[r2SCAN+U] Ba2Ni2O5 [R32]: ferromagnetic stabilization energy relative to the lowest competing magnetic order = -93 meV per magnetic atom